DFT results

We ran LDA on Co5Si3 (space group Cmmm) (remark: doubtful) and found that its cell volume V (Z = 2) is 159.8 Å³ and its volume per atom is 9.987 Å³.
We ran PBE+SOC on β′-MgAg and found that its cell volume V (2 atoms) is 37.41 Å³.
We ran LDA on ZrSiC2 (space group P3m1) and found that its cell volume V (Z = 1) is 51.33 Å³.
We ran HSEsol on BaNiSi2 (space group P21/m) and found that its cell volume V (8 atoms) is 156.6 Å³ and its volume per atom is 19.58 Å³.
We ran PBEsol on CaCu4MgO8 (space group I-4) and found that its cell volume V (28 atoms) is 285.3 Å³.
When Gd2OSe2 (space group Pnma) is calculated with r2SCAN+rVV10, the cell volume V (Z = 4) is 447.4 Å³.
We ran r2SCAN on LaScSe3 (space group Cmcm) and found that its cell volume V (20 atoms) is 506.6 Å³.
We ran r2SCAN on NiTi2S4 (space group C2/m) and found that its cell volume V is 227.8 Å³, its number of atoms in the cell is 14 and its volume per atom is 16.27 Å³.
We ran r2SCAN+D3(BJ) on NbWO4 (space group Pm) and found that its cell volume V (6 atoms) is 70.99 Å³ and its volume per atom is 11.83 Å³.
When Nb6PtCu (space group Pm-3) is calculated with r2SCAN, the cell volume V (Z = 1) is 135.8 Å³ and the volume per atom is 16.98 Å³.
When AlIn3SbAs3 (space group R3m) is calculated with PBEsol, the cell volume V (hexagonal axes) is 679.5 Å³ and the number of atoms in the cell is 24.
When Zr4V4Al3Ga (space group Amm2) is calculated with SOGGA11, the cell volume V is 438.3 Å³ and the number of formula units Z is 2.
When beta-cobalt metal is calculated with PBE (remark: doubtful), the cell volume V is 41.03 Å³ and the number of atoms in the cell is 4.
When Sn3Pb3Si2 (space group P3m1) is calculated with PET-OMat-S (machine-learned potential), the cell volume V is 276.2 Å³ and the number of formula units Z is 1.
We ran HSE06 on rutile-type ZrO2 (space group P42/mnm) and found that its cell volume V (Z = 2) is 76.50 Å³.
We ran PET-OMat-S (machine-learned potential) on Hf2ZrCuN (space group P4/mmm) and found that its cell volume V is 84.15 Å³ and its number of formula units Z is 1.
We ran r2SCAN on Ba2ZrSnO6 (space group P4/mmm) and found that its cell volume V (10 atoms) is 144.9 Å³ and its volume per atom is 14.49 Å³.
We ran r2SCAN on Zn3Ge2 (space group R-3c) and found that its cell volume V (hexagonal axes) is 527.4 Å³ and its number of formula units Z is 6.
We ran rigid-ion Morse (force field) on BST 50/50 (BaSrTi2O6) (space group Imm2) (remark: doubtful) and found that its cell volume V (20 atoms) is 249.3 Å³.
When Fe3Co3Ga2 (space group Pmmm) is calculated with r2SCAN, the cell volume V (8 atoms) is 93.92 Å³ and the volume per atom is 11.74 Å³.
We ran SevenNet-l3i5 (machine-learned potential) on Ti3Ag3Ni2 (space group R-3m) and found that its cell volume V (hexagonal axes, 24 atoms) is 378.3 Å³.
When CaFeCoSiP (space group Imm2) is calculated with OFR2, the cell volume V (10 atoms) is 142.1 Å³.
When hcp palladium is calculated with r2SCAN, the cell volume V is 30.10 Å³, the number of atoms in the cell is 2 and the volume per atom is 15.05 Å³.
We ran MS2 on In2Al2N3As (space group Cmm2) and found that its cell volume V (16 atoms) is 245.8 Å³ and its volume per atom is 15.36 Å³.